compound & method & result \\
\hline
2D heterostructure WTeS/WTe$_2$ & HSE06 with r²SCAN's spin-orbit shift & calculated E$_g$(bottom layer) 1.14 eV; calculated E$_g$(top layer) 1.65 eV \\
2D heterostructure BiITe/SnSe$_2$ & HSE06 with r²SCAN's spin-orbit shift & calculated E$_g$(bottom layer) 1.45 eV \\